Computed values

formula & symmetry & system & functional & remark & result \\
\hline
KInW$_2$O$_8$ & P-3m1 & - & r²SCAN & - & formation energy per atom -2.24 eV/atom \\
MgHg$_2$ZnSe$_4$ & R3m & +2.4% [0001] uniaxial strain & SevenNet-0 (machine-learned potential) & - & volume per atom 28.3 Å3/atom \\
Na$_3$Cd$_2$OsO$_6$ & C2/m & - & r²SCAN & - & formation energy per atom -1.49 eV/atom \\
HfZrO$_4$ & P2/c & - & PET-OMat-S (machine-learned potential) & - & volume per atom 14.4 Å3/atom \\
vacancy-ordered double perovskite Rb$_2$TiBr$_6$ & - & - & r2SCAN+rVV10 & - & EFG V$_{zz}$ (Rb) 0.00 ×10²¹ V/m²; EFG V$_{zz}$ (Ti) 0.00 ×10²¹ V/m²; EFG V$_{zz}$ (Br) 17.5 ×10²¹ V/m²; bromine electric field gradient (EFG) asymmetry parameter 0.00; Br quadrupolar coupling magnitude 131 MHz; highest zero-field quadrupole resonance frequency of the Br nuclei 65.3 MHz \\
wurtzite-derived Mg$_2$SbN$_3$ & Cmc2$_1$ & - & HSE06 & - & formation energy per atom -0.39 eV/atom \\
Mg$_2$In$_3$Sn$_4$ & C2/m & - & r²SCAN & - & wavelength of the dip in R(λ) 630 nm; R at the reflectance dip 74 % \\
C$_7$H$_5$O$_2$Cl & P-1 & - & r2SCAN+rVV10 & - & E$_{hull}$ 208 meV/atom; atomization energy per atom 5.18 eV/atom; mass per unit volume 1.67 g/cm3 \\
Ti$_6$In$_2$N & P4/mmm & - & r²SCAN & - & distance between the nearest titanium and nitrogen atoms 2.07 Å; distance between the nearest titanium and indium atoms 2.93 Å; shortest Ti–Ti distance 2.93 Å \\
MgPb$_3$Sn$_2$Te$_6$ & C2/m & at 8 GPa & HSE06 & - & computed minimum direct band gap 0.594 eV \\
BiGaIr2S6 & P21/m & S vacancy, site 2e at 0.05 0.25 0.8 & DD-RSH-CAM & further charges may be stable & trap level E$_t$ − E$_v$ (0/+1) 0.20 eV; trap depth E$_c$ − E$_t$ (0/+1) 1.55 eV; trap level E$_t$ − E$_v$ (-2/0) 1.00 eV; trap depth E$_c$ − E$_t$ (-2/0) 0.75 eV \\
Bi3GeVMoO12 & Fdd2 & - & r²SCAN & with spin-orbit coupling & formation energy with respect to competing phases 43 meV/atom \\
NiPt$_3$Si$_4$(210) slab & P2$_1$/m & spin polarization neglected & r²SCAN & - & work function Φ 5.21 eV \\
OsAl & - & (110)-cut slab, roughly 11 Å in thickness, outermost Os sites occupied by Ir & HSE06 & - & computed bandgap 0.00 eV \\
Zr$_2$AlSi$_2$ & C2/c & - & GGA-PBEsol & - & K$_0$ 141 GPa \\
monoclinic K$_2$SnCl$_6$(010) slab & - & Cl termination above Cl, from the bulk band edges & HSE06 & - & E$_{vac}$ − E$_{VBM}$ 8.45 eV \\
Ca$_2$In$_2$S$_5$ & P-3m1 & - & r2SCAN+rVV10 & - & E$_{hull}$ 40 meV/atom; atomization energy per atom 4.28 eV/atom; mass per unit volume 3.48 g/cm3 \\
Hg4S2SeTe & I-42m & neutral Te vacancy, 32-atom cell, from the pure elements & vdW-DF2 & doubtful: it includes the strain energy of another functional's geometry & ΔE$_f$ 1.41 eV \\
Sb$_2$Te$_3$ & C2/m & - & r2SCAN+D4 & - & Te vacancy formation energy E$_{vac}$ at the surface 1.03 eV \\
K$_2$Mo(BO$_3$)$_2$ & P-1 & - & r2SCAN+U shifted to the HSE06 gap & - & n(589 nm) at 26° from c 1.76; refractive index at 589 nm for light polarized at 37° to b 1.92; index of refraction at 589 nm along a principal axis tilted 23° from a 2.02 \\
Cs$_2$SH$_2$Br$_4$ & I4/mmm & - & PET-MAD-S 1.6 (machine-learned potential) & - & lowest q = 0 optical phonon frequency ν$_{opt}$ (minus sign if imaginary) 20.87 cm⁻¹ \\
BaCaAs$_2$ & P-62m & - & HSE06 + spin-orbit coupling & - & thermopower S (undoped, a direction, 300 K) 569 μV K⁻¹; thermopower S (undoped, a direction, 600 K) 451 μV K⁻¹; thermopower S (undoped, a direction, 900 K) 386 μV K⁻¹; Seebeck tensor component S$_{cc}$ at 300 K without doping -688 μV K⁻¹; Seebeck tensor component S$_{cc}$ at 600 K without doping -454 μV K⁻¹; Seebeck tensor component S$_{cc}$ at 900 K without doping -362 μV K⁻¹ \\
ZnIn$_3$AsTe$_4$ & P1 & - & r2SCAN and r2SCAN+rVV10 & signs depend on the cell's orientation & ionic contribution to the electro-optic coefficient r$_{53}$ -0.27 pm/V; ionic contribution to the electro-optic coefficient r$_{31}$ -0.05 pm/V; ionic contribution to the electro-optic coefficient r$_{62}$ -0.09 pm/V; ionic contribution to the electro-optic coefficient r$_{21}$ -0.23 pm/V; ionic contribution to the electro-optic coefficient r$_{63}$ -0.12 pm/V; ionic contribution to the electro-optic coefficient r$_{41}$ 0.09 pm/V \\
ZrSe2 & P63mc & sheet, 3 layers & HSE06+D3 & - & energy of cleavage 0.24 J/m² \\